Computed values

- LaAg₃AuIn [R3m]: PBEsol unit-cell volume (hexagonal axes, Z = 3) 367.4 Å³
- CuTi₂Sb₂P [Cm]: HSE06 volume of the unit cell (Z = 4) 431.1 Å³
- 2H-tungsten disulfide [P6₃/mmc]: optB86b-vdW volume of the unit cell (Z = 2) 108.3 Å³, volume per atom 18.05 Å³
- SiGe7 [P-43m]: SevenNet-0 (machine-learned potential) conventional cell volume 185.4 Å³, number of formula units Z 1, volume per atom 23.17 Å³
- SnMoN₂ [P-6m2]: r2SCAN+rVV10 conventional cell volume 50.72 Å³, number of formula units Z 1
- RuVN₂ [P-6m2]: PBEsol conventional cell volume (Z = 1) 36.03 Å³
- Ta₄Au [I4/m]: LDA unit cell volume (Z = 2) 172.1 Å³
- CePt4In [F-43m]: r2SCAN volume of the conventional unit cell (24 atoms) 442.8 Å³
- CsCl-type MgAg: WC unit-cell volume 35.67 Å³, number of formula units Z 1, volume per atom 17.84 Å³
- Sr₂LaNbO₆ [C2/m]: PBEsol cell volume V (20 atoms) 298.3 Å³
- Ti₂Au₂C [R-3m]: MS2 conventional cell volume (hexagonal axes, 15 atoms) 216.4 Å³
- InAgSe₂ [P-42₁m]: PET-OMat-S+D3(BJ) (machine-learned potential) cell volume 185.4 Å³, number of atoms in the cell 8, volume per atom 23.17 Å³
- Ga₄Sb₃As [P3m1]: MS2 unit cell volume (8 atoms) 216.7 Å³
- PtPdNi₂Si₃Ge [Pm]: MACE-MPA-0 (machine-learned potential) unit cell volume 111.1 Å³, number of formula units Z 1
- Ni₃Pd₄ [C2/m]: r2SCAN unit cell volume (Z = 2) 186.2 Å³
- NbMoSn2 [Pmma]: r2SCAN cell volume V 2038 Å³, number of atoms in the cell 80, volume per atom 25.47 Å³
- In₃AlAs₃Sb [R3m]: HSE06 unit-cell volume (hexagonal axes) 687.2 Å³, number of formula units Z 3
- Al₅Ge [Cmmm]: MACE-MPA-0 (machine-learned potential) cell volume 201.1 Å³, number of atoms in the cell 12
- HoNiGe [Pnma]: r2SCAN unit cell volume (12 atoms) 207.2 Å³
- zinc-blende indium arsenide [F-43m]: PET-OMAD-S (machine-learned potential) unit-cell volume (8 atoms) 226.2 Å³
- LiCuAg₂Cl₄ [I-42m]: GFN1-xTB (tight binding) unit cell volume (Z = 2) 367.1 Å³
- Na₃Cu₂FeO₆ [C2/m]: r2SCAN+U unit cell volume (24 atoms) 245.8 Å³
- NaFe₂O₄ [P-1]: r2SCAN+U+rVV10 unit cell volume 166.5 Å³, number of formula units Z 2
- Sr3O2I2 [Pnma]: r2SCAN volume of the conventional unit cell (Z = 4) 917.3 Å³
- CsClF [I4/mmm]: BEEF-vdW conventional cell volume (12 atoms) 377.3 Å³
- La₂RuN₃ [Immm]: r2SCAN unit cell volume (12 atoms) 186.4 Å³
- NbAs (niobium arsenide) [P-6m2]: r2SCAN volume of the unit cell (2 atoms) 35.16 Å³
- As₂Se₂S [C2/m]: PBE+D3(BJ) conventional cell volume (20 atoms) 441.1 Å³
- CrGa₂Se₄ [P-3m1]: r2SCAN+rVV10 volume of the conventional unit cell (7 atoms) 164.5 Å³
- InGa3V4O16 [C2]: HSE06 cell volume V (48 atoms) 477.6 Å³, volume per atom 9.950 Å³
- In₃HfF₉ [Cc]: r2SCAN volume of the conventional unit cell 988.0 Å³, number of formula units Z 4, volume per atom 19.00 Å³
- Ge4Te3Se [R3m]: MACE-MPA-0 (machine-learned potential) volume of the unit cell (hexagonal axes) 655.9 Å³, number of atoms in the cell 24